Li2SrTaNbSe7 [Cmmm]
functional: MACE-MPA-0 (machine-learned potential)
unit cell volume: 1115 Å³
number of formula units Z: 4

trigonal ZrSSe [P3̄m1]
functional: DFT-LDA
unit cell volume: 134.4 Å³
number of formula units Z: 2

orthorhombic Mg₄TiN₄ [Cmcm]
functional: r2SCAN meta-GGA
unit-cell volume: 437.4 Å³
number of atoms in the cell: 36

BAlP2 [P-4m2]
functional: DFT-LDA
unit cell volume (4 atoms): 61.44 Å³

orthorhombic Mg₂PdO₃ [Immm]
functional: DFT (PBEsol)
volume of the conventional unit cell: 120.2 Å³
number of atoms in the cell: 12

tetragonal TiNbCP [P4/mmm]
functional: AM05
cell volume V (Z = 1): 51.47 Å³
volume per atom: 12.87 Å³

BaGaSn [P-6m2]
functional: r2SCAN meta-GGA
unit cell volume (3 atoms): 95.46 Å³
volume per atom: 31.82 Å³

TiO2 [P3121]
functional: DFT-LDA
volume of the conventional unit cell (9 atoms): 172.3 Å³

InAlGa2P3As [Pm]
functional: HSE06 hybrid DFT
unit cell volume: 178.5 Å³
number of formula units Z: 1
volume per atom: 22.31 Å³

cubic CaTiF₆ [Fm3̄m]
functional: PET-MAD-S 1.6+D3(BJ) (machine-learned potential)
volume of the conventional unit cell (Z = 4): 555.6 Å³

tetragonal LuTiSn [P4/nmm]
functional: MACE-MPA-0 (machine-learned potential)
unit-cell volume: 136.1 Å³
number of formula units Z: 2

orthorhombic KAg₃Cl₅F [Amm2]
functional: r2SCAN meta-GGA
unit cell volume: 484.1 Å³
number of formula units Z: 2
volume per atom: 24.21 Å³

cubic perovskite RbMgF₃ [Pm3̄m]
functional: r2SCAN meta-GGA
cell volume (Z = 1): 66.47 Å³

L12 LuGa₃
functional: PET-OMat-S (machine-learned potential)
unit cell volume: 75.62 Å³
number of formula units Z: 1

rhombohedral ordered Ge₀.₅Si₀.₅C [R3m]
functional: GFN1-xTB (tight binding)
unit cell volume (hexagonal axes): 305.9 Å³
number of atoms in the cell: 24

In2NP [Cm]
functional: DFT (PBEsol)
cell volume V: 319.6 Å³
number of atoms in the cell: 16
volume per atom: 19.97 Å³